{"formula": "GeRh₅Sc₂Si₂", "sg": "P4/mbm", "xc": "DFT (r2SCAN)", "interband ε2 (3 eV)": 15, "interband ε2 (5 eV)": 10}
{"formula": "AlNb₅", "sg": "Cmmm", "xc": "PET-MAD-S 1.6 (machine-learned potential)", "remark": "without LO-TO splitting", "highest zone-center phonon frequency [cm-1]": 324}
{"formula": "zinc-blende GaBi", "sg": "F-43m", "xc": "r2SCAN+rVV10", "shear modulus [GPa]": 24, "Young's modulus [GPa]": 62}
{"formula": "AlLaSe₃", "sg": "C2/m", "xc": "hybrid DFT (HSE06)", "calculated band gap [eV]": 1.92}
{"formula": "IrMnTaZn", "sg": "I4̄m2", "xc": "DFT (r2SCAN)", "remark": "metallic, and in good metals electrons carry most of the heat", "bulk over shear modulus": 3.65, "longitudinal sound speed [km/s]": 4.38, "transverse sound speed [km/s]": 1.96, "mean sound speed [km/s]": 2.22, "Debye temperature [K]": 268, "minimum lattice thermal conductivity [W/(m K)]": 0.77}
{"formula": "La₂P₃Rh₄Sn", "sg": "P4̄m2", "xc": "DFT (r2SCAN)", "nearest neighbours (Rh–P) [Å]": 2.33, "nearest neighbours (Rh–Sn) [Å]": 2.59, "nearest neighbours (La–Rh) [Å]": 3.16}
{"formula": "KInSi2O6", "sg": "C2/c", "xc": "DFT (r2SCAN)", "volume [Å³/atom]": 12.3}
{"formula": "Zn5In", "sg": "P4/mmm", "xc": "DFT (r2SCAN)", "mean Bader charge (Zn) [e]": -0.01, "mean Bader charge (In) [e]": 0.04}
{"formula": "CaPS₄", "sg": "P1̄", "xc": "r2SCAN+rVV10", "electrons per atom (filled shells, P 3p)": 2.8, "electrons per atom (filled shells, S 3p)": 4.6, "band centre from the valence band top (filled shells, S 3p) [eV]": -2.17}
{"formula": "AlCs₂ScTe₄", "sg": "C2", "case": "(001)-plane biaxial strain: +3%", "xc": "DFT (PBEsol)", "remark": "without LO-TO splitting", "highest zone-center phonon frequency [cm-1]": 337}
{"formula": "AlLaTe₂", "sg": "Pm", "xc": "r2SCAN and r2SCAN+rVV10", "electronic permittivity": 15.8, "ionic permittivity": 6.90, "refractive index": 3.98, "birefringence": 0.956, "reflectance below the gap": 0.358, "electronic polarisability [Å³ per formula unit]": 23.3}
{"formula": "HoLiO₈W₂", "sg": "P2/c", "xc": "DFT (r2SCAN)", "field gradient Vzz (Li) [×10²¹ V/m²]": 0.106, "field gradient's asymmetry (Li)": 0.72, "quadrupole coupling size (Li) [MHz]": 0.103, "highest NQR line (Li) [MHz]": 0.056, "field gradient Vzz (W) [×10²¹ V/m²]": -24.0, "field gradient's asymmetry (W)": 0.98}
{"formula": "octalithium plumbate (Li₈PbO₆)", "sg": "R3̄", "case": "magnesium at the lithium position, 6c site (0, 0, 0.35)", "xc": "r2SCAN with HSE06 band edges", "remark": "further charges may be stable", "unpaired electrons (charge +1)": 0.00, "unpaired electrons (charge 0)": 1}
{"formula": "β-gallium(III) oxide", "sg": "C2/m", "case": "chlorine–nitrogen defect pair (Cl(O)–N(O))", "xc": "PBE0", "transition level above valence band (+2/+1) [eV]": 1.68, "transition level above valence band (+1/0) [eV]": 2.24}
{"formula": "Al₄NiPd₃", "sg": "P4/mmm", "xc": "DFT (r2SCAN)", "elastic constant (C11) [GPa]": 221, "elastic constant (C12) [GPa]": 143, "elastic constant (C13) [GPa]": 155, "elastic constant (C33) [GPa]": 210, "elastic constant (C44) [GPa]": 100, "elastic constant (C66) [GPa]": 96.5}
{"formula": "GeLaSe₄Tl", "sg": "Pbca", "case": "hydrogen interstitial, under the most favorable growth conditions for the defect", "xc": "r2SCAN+rVV10 with HSE06 band edges", "formation energy with Fermi level in mid gap [eV]": 1.38}
{"formula": "R-3m CsICl2(11-20) on P41212 SiO2(100)", "xc": "r2SCAN+rVV10 with HSE06 band edges", "valence offset (film less substrate) [eV]": 0.96, "conduction offset (film less substrate) [eV]": -3.39}
{"formula": "Au₂Ga₂La", "sg": "I4/mmm", "xc": "DFT (r2SCAN)", "interband ε2 (3 eV)": 10, "interband ε2 (5 eV)": 6.1}
{"formula": "InPSZn", "sg": "R3m", "xc": "PET-MAD-S 1.6 (machine-learned potential)", "bulk modulus [GPa]": 66}
{"formula": "ordered inverse spinel zinc orthostannate", "sg": "P4₁22", "case": "interstitial oxygen, under the most favorable growth conditions for the defect", "xc": "r2SCAN with HSE06 band edges", "remark": "further charges may be stable", "formation energy with Fermi level at valence band top (charge +1) [eV]": 2.13, "formation energy with Fermi level at valence band top (charge 0) [eV]": 3.22, "formation energy with Fermi level at valence band top (charge -1) [eV]": 6.25, "formation energy with Fermi level at valence band top (charge -2) [eV]": 9.23}
{"formula": "LaNiO3", "sg": "R-3c", "xc": "r2SCAN+U", "remark": "without LO-TO splitting", "highest zone-center phonon frequency [cm-1]": 577}
{"formula": "MnO2", "sg": "Fd-3m", "case": "neutral O vacancy, O-rich", "xc": "DFT (r2SCAN)", "formation energy [eV]": 3.18}
{"formula": "Sc2TiRh5B2", "sg": "P4/mbm", "case": "electrons", "xc": "r2SCAN with spin–orbit coupling", "remark": "The undoped crystal's own electrons and holes change the coefficient by 10 μV/K or more up to 10²¹ per cm³ at 300 K, up to 10²¹ at 600 K and up to 10²¹ at 900 K, and the second set's often at heavier doping and lower temperature too. Those values hang on the overlap, and on giving electrons and holes the same relaxation time. r2SCAN can close a real gap", "highest power factor over relaxation time (300 K) [×10¹⁰ W/(m K² s)]": 0.81, "highest power factor over relaxation time (600 K) [×10¹⁰ W/(m K² s)]": 2.1, "highest power factor over relaxation time (900 K) [×10¹⁰ W/(m K² s)]": 3.3}
{"formula": "Ag₅Mg₇Sr", "sg": "Imm2", "xc": "DFT (r2SCAN)", "bulk modulus [GPa]": 55}